AgZnInSeS2 (P1)
functional: SevenNet-0+D3(BJ) (machine-learned potential)
cell volume: 283.4 Å³
number of formula units Z: 2
volume per atom: 23.61 Å³

rubidium copper fluoride (RbCu₂F₄) (C2/c, monoclinic)
functional: r2SCAN+U
cell volume (28 atoms): 421.7 Å³
volume per atom: 15.06 Å³

niobium arsenide (NbAs) (Fm3̄m, cubic)
functional: revPBE
cell volume (Z = 4): 148.2 Å³

Hg6S5Se (P-4m2)
functional: Stillinger-Weber (force field)
cell volume (12 atoms): 307.2 Å³
volume per atom: 25.60 Å³

Ge₂P₂Te₅ (P3̄m1, trigonal)
functional: BEEF-vdW
cell volume (Z = 1): 249.1 Å³
volume per atom: 27.68 Å³

titanium cadmium boride (Ti₃CdB₄) (P6̄m2, hexagonal)
functional: DFT-r2SCAN
cell volume: 89.60 Å³
number of formula units Z: 1
volume per atom: 11.20 Å³

aluminum vanadium oxide (Al₃VO₆) (R3, rhombohedral)
functional: DFT-HSE06
cell volume (hexagonal axes, Z = 3): 266.4 Å³

HgSTeZn (P3m1, trigonal)
functional: Stillinger-Weber (force field)
cell volume: 104.0 Å³
number of formula units Z: 1

H₃NP₂S₂ (P1, triclinic)
functional: r2SCAN+D4
cell volume: 266.7 Å³
number of formula units Z: 2
volume per atom: 16.67 Å³

calcium platinum telluride (CaPtTe) (F4̄3m, cubic)
functional: r2SCAN+rVV10
cell volume (12 atoms): 287.9 Å³

barium gold indium silicide (BaAuIn₂Si) (Fmm2, orthorhombic)
functional: DFT-PBEsol
cell volume: 489.2 Å³
number of formula units Z: 4

Al₄AsGa₂P₅ (P3m1, trigonal)
functional: PET-OMAD-S (machine-learned potential)
cell volume (Z = 1): 248.9 Å³

indium gallium arsenide (In₅GaAs₆) (Cm, monoclinic)
functional: DFT-PBE
cell volume (Z = 2): 685.4 Å³

CaGa₃ intermetallic (Pm3̄m, cubic)
functional: DFT-r2SCAN
cell volume (Z = 1): 79.27 Å³

scandium zirconium gallium nitride (Sc₂ZrGaN) (P4/mmm, tetragonal)
functional: DFT-r2SCAN
cell volume (5 atoms): 84.29 Å³

hexagonal diamond Si (P6₃/mmc, hexagonal)
functional: rSCAN
cell volume (4 atoms): 80.52 Å³

Na2AmF6 (P-1)
functional: DFT-r2SCAN
cell volume: 446.8 Å³
number of formula units Z: 4
volume per atom: 12.41 Å³

scandium niobium oxide (ScNbO₃) (P3̄m1, trigonal)
functional: DFT-r2SCAN
cell volume: 107.8 Å³
number of formula units Z: 2

NaO₄S (P1̄, triclinic)
functional: DFT-PBEsol
cell volume: 156.5 Å³
number of atoms in the cell: 12

rock-salt InN (Fm-3m)
functional: DFT-PBE
cell volume (8 atoms): 106.1 Å³

NaCl-type TeYb
functional: revPBE
cell volume (Z = 4): 260.1 Å³
volume per atom: 32.51 Å³

MgPd₅Sn intermetallic (P4/mmm, tetragonal)
functional: DFT-PBEsol
cell volume (7 atoms): 115.9 Å³
volume per atom: 16.56 Å³

scandium gallium nitride (ScGaN₂) (P4/mmm, tetragonal)
functional: DFT-PBEsol
cell volume: 41.87 Å³
number of formula units Z: 1

SeSn₂Te (R3̄m, rhombohedral)
functional: revPBE
cell volume (hexagonal axes): 369.8 Å³
number of formula units Z: 3
volume per atom: 30.82 Å³